Computed values

r2SCAN+rVV10 predicts that monoclinic Cu$_{2}$SnS$_{3}$(010) with a cubic ZrRh$_{3}$(110) overlayer has a minimum interfacial distance of 2.24 Å and an interfacial dipole energy of -0.508 eV.

r2SCAN gives Ga$_{3}$Pd$_{5}$Pt$_{2}$ (C2/m) a spectral reflectance R(λ) at 450 nm of 56 %, a spectral reflectance R(λ) at 550 nm of 59 %, a spectral reflectance R(λ) at 633 nm of 62 % and a spectral reflectance R(λ) at 650 nm of 62 %.

r2SCAN predicts that La$_{3}$Pt$_{4}$Sc$_{7}$ (C2/m) has a hyperbolic bandwidth of 0.00 eV and a ⟨ε$_{2}$^inter⟩ (800–2500 nm) of 39.

r2SCAN gives neutral antisite Ag on the Rh sublattice (site 2 of 3) in AgRh$_{4}$Sn$_{3}$Sr$_{2}$ (P$\bar{4}$m2) (30-atom host supercell) a mean outward NN displacement Δr around the defect of 0.108 Å and a largest displacement magnitude among host-lattice atoms of 0.109 Å.